Calculated properties

Compound  Space group  System  Theory  Remark  Result
Ca2Au4Zn3Al  P-4m2, #115  -  r2SCAN  -  imaginary dielectric function ε_2 (interband only) at 0.5 eV 114; imaginary dielectric function ε_2 (interband only) at 0.75 eV 71; imaginary dielectric function ε_2 (interband only) at 1 eV 54; imaginary dielectric function ε_2 (interband only) at 1.25 eV 29; imaginary dielectric function ε_2 (interband only) at 1.5 eV 20; imaginary dielectric function ε_2 (interband only) at 2 eV 12
Y2V2O7  P-1  (010) surface, ending in O over YO, from the bulk band edges  r2SCAN+U  -  surface electron affinity (EA) 3.07 eV
CrSI  Pmmn  -  r2SCAN+rVV10  -  in-plane hole effective mass 1.2 m_e; density-of-states mass m_d* for holes 1.4 m_e; N_v at 300 K 4e+19 cm⁻³; spacing between the uppermost valence band and the next one of like spin 0.03 eV; energy offset to the valence-band maximum of the other spin channel 0.19 eV
PtPdAgMg  Pmmm, #47  -  HSE06  -  theoretical energy gap 0.00 eV
ScGaAl2N4  Cm, #8  -  LDA  doubtful: it includes the strain energy of another functional's geometry  formation energy per atom -1.48 eV per atom
Ca3MgO4  Pmmm  electrons  HSE06 + spin-orbit coupling  -  highest power factor normalised by the relaxation time at 300 K with a Seebeck coefficient of magnitude no less than 100 microvolts per K 7.2 ×10¹⁰ W/(m K² s); highest power factor normalised by the relaxation time at 600 K with a Seebeck coefficient of magnitude no less than 100 microvolts per K 30 ×10¹⁰ W/(m K² s)
Li5Pt2Si  P-4m2  -  r2SCAN  -  mean Bader charge on lithium atoms 0.84 e; mean Bader charge on platinum atoms -2.34 e; mean Bader charge on silicon atoms 0.47 e
GaAl2Sb3  P3m1  P3m1 order with 17% unlike pairs  PBEsol+D3(BJ)  doubtful: it includes the strain energy of another functional's geometry  formation energy per atom -0.03 eV per atom
NiGe  P63/mmc  -  RPA@r2SCAN  -  relative total energy (P213 phase taken as zero) -121.0 meV per atom
film of P63/mmc ruthenium (10-10) on P-4m2 CdZnTe2 (100) [zincblende (110)]  -  -  r2SCAN+rVV10  -  minimum distance across the interface d_min 2.54 Å; interface dipole Δ 0.01 eV
USb2O6  C2/m  -  GW (G₀W₀@r2SCAN)  -  renormalisation factor Z at the valence-band maximum 0.78; quasiparticle weight at the conduction band minimum 0.68
Ca4TcN5  I4  -  r2SCAN + spin-orbit coupling  -  spin-splitting energy ΔE (VB) 29 meV; valence-band spin-splitting constant 0.24 eV Å; SOC-induced conduction-band spin splitting 31 meV